First-principles data

| formula | symmetry | case | method | remark | formation energy E_f [eV] |
|---|---|---|---|---|---|
| BaC2O4·2H2O | #14 | neutral V_{O} defect, lattice site 4e, (x, y, z) = (0.35, 0.25, 0.85), at the O-rich chemical potential | r²SCAN+rVV10 | - | 3.65 |
| TlEuS2 | R-3m | neutral Eu vacancy, Eu-rich | r²SCAN+rVV10 | - | 6.94 |
| InGaAl4P6 | #156 | neutral V_{P} defect (site 4 of 6), 48-atom cell, chemical potentials of the pure elements | GGA-PBEsol | - | 3.90 |
| Zn4S3Te | #115 | neutral O_{i} defect, 32-atom cell, chemical potentials of the pure elements | r²SCAN | - | -0.40 |
| W3MoRu12 | #25 | neutral B_{i} defect, 32-atom cell, chemical potentials of the pure elements | r²SCAN+SOC | doubtful: it includes the strain energy of another functional's geometry | -0.07 |
| Ta2V3Mo | #166 | neutral N_{i} defect, 24-atom cell, chemical potentials of the pure elements | r²SCAN | - | -0.83 |
| Sc2O | #141 | neutral V_{Sc} defect, Sc-rich chemical potentials | r²SCAN | - | 1.82 |
| Nb10Si6C | #162 | neutral Nb_{i} defect, 34-atom cell, chemical potentials of the pure elements | r²SCAN | - | 5.20 |
| K2FeC4O4 | #70 | neutral V_{K} defect, 44-atom cell, chemical potentials of the pure elements | r²SCAN | - | 3.19 |
| InGa7Te2Se6 | #156 | neutral In_{i} defect, 48-atom cell, chemical potentials of the pure elements | rVV10 | - | 1.21 |
| Cs2HfO3 | Cmcm | neutral O vacancy, O-rich | r²SCAN | - | 6.04 |
| Hf6TiN7 | R-3 | neutral H interstitial, 28-atom cell, from the pure elements | PET-OMAD-S (machine-learned potential) | - | 1.47 |
| Nb2W5Mo5 | #12 | neutral V_{W} defect (next to 6 Mo and 2 W), 36-atom cell, chemical potentials of the pure elements | MS-PBEl | doubtful: it includes the strain energy of another functional's geometry | 4.31 |
| Sr3NiAl3Ge2 | #157 | neutral V_{Al} defect, 27-atom cell, chemical potentials of the pure elements | mBEEF | doubtful: it includes the strain energy of another functional's geometry | 0.97 |
| Ca2Cu2Zn15 | #166 | neutral V_{Zn} defect, 18f (0.29, 0, 0), under zinc-rich growth conditions | r²SCAN | - | 0.83 |
| HfTiMoNi | #216 | neutral Ni_{Ti} defect, 32-atom cell, chemical potentials of the pure elements | r²SCAN+rVV10 | - | 1.66 |
| Magnéli phase V6O11 | - | neutral Vac_{V} defect, V-rich chemical potentials | r²SCAN+U | - | 4.18 |
| Bi2OS2 | #129 | neutral V_{Bi} defect, 2c site (0.25, 0.25, 0.63), under Bi-rich conditions | r²SCAN+rVV10 | - | 2.66 |
| sulvanite-type Cu3NbS4 | - | neutral V_{S} defect, S-rich chemical potentials | r²SCAN | - | 4.11 |
| Hf2WTiO8 | #5 | neutral V_{O} defect (next to 2 Hf and 1 Ti), 36-atom cell, chemical potentials of the pure elements | GGA-PBEsol | doubtful | 6.33 |
| ScCoAl5 | P4/mmm | neutral Al vacancy (12-fold site), 28-atom cell, from the pure elements | GGA-PBEsol | - | 1.95 |
| Rb$_2$K$_2$OBr$_2$ | I4/mmm | neutral K-on-Rb antisite defect, relative to the pure elements, supercell of 35 atoms | GGA-PBEsol | - | 0.03 |
| Ta2Nb2As5P3 | #8 | neutral As_{i} defect, 36-atom cell, chemical potentials of the pure elements | GGA-PBEsol | doubtful: a label or description may not fit the structure that was computed | 3.96 |
| Tl7Ag36Te22 | #225 | neutral V_{Te} defect, 48i site at (0.5, 0.16, 0.16), Te-rich conditions | r²SCAN+rVV10 | - | 1.58 |